## GaAlSb2 (P-4m2)
DFT (PBE) results
unit cell volume (4 atoms): 121.3 Å³
volume per atom: 30.33 Å³

## Mg2Zn2S3Se (P3m1)
PW91 results
unit cell volume: 179.5 Å³
number of formula units Z: 1

## Cu2ZnCl4 (I-42m)
HSE06 hybrid DFT results
unit cell volume: 321.9 Å³
number of formula units Z: 2

## WSTe (Pm)
PBE+D3(BJ) results
unit cell volume: 256.1 Å³
number of atoms in the cell: 12